Simulation summary

compound & symmetry & case & theory & remark & result \\
\hline
Sc$_{4}$Pt$_{2}$CuZn & No. 166 & - & DFT-r2SCAN & - & DOS at the Fermi level (SOC included) 0.55 per eV per atom; cohesive energy including spin-orbit coupling 4.82 eV per atom \\
SrYGa$_{3}$ & No. 63 & - & DFT-r2SCAN & - & interband ε$_{2}$ at 3 eV 11; interband ε$_{2}$ at 5 eV 7.3 \\
Sr$_{6}$ScAl(BO$_{3}$)$_{6}$ & No. 148 & Mg$_\text{Al}$ & r2SCAN with HSE06 band edges & further charges may be stable & PL FWHM (300 K, electron capture, initial charge 0) 0.80 eV \\
Ca$_{3}$Pd$_{5}$Ga$_{2}$ & No. 127 & - & DFT-r2SCAN & - & electric field gradient V$_{zz}$ at Ga -3.64 ×10²¹ V/m²; gallium electric field gradient (EFG) asymmetry parameter 0.60; magnitude of the Ga quadrupole coupling constant 15.1 MHz; max. NQR freq. (Ga) 7.97 MHz \\
Pb$_{3}$SnTe$_{4}$ & No. 166 & - & r2SCAN+rVV10 & - & formation energy per atom -0.43 eV per atom \\
V$_{4}$CrMn$_{5}$ & No. 123 & - & DFT-r2SCAN & - & electric field gradient V$_{zz}$ at Cr -1.69 ×10²¹ V/m²; chromium electric field gradient (EFG) asymmetry parameter 0.00; magnitude of the Cr quadrupole coupling constant 6.14 MHz; max. NQR freq. (Cr) 3.07 MHz \\
Fe2Ge3 & R-3c & (11-23) surface & DFT-r2SCAN & - & vacuum work function 4.64 eV \\
AgAlSnS$_{4}$ & No. 82 & (001) in-plane biaxial strain of +1.6%, no out-of-plane cell relaxation & DFT-PBEsol & without LO-TO splitting & maximum zone-center phonon frequency (no LO-TO splitting) 434 cm-1 \\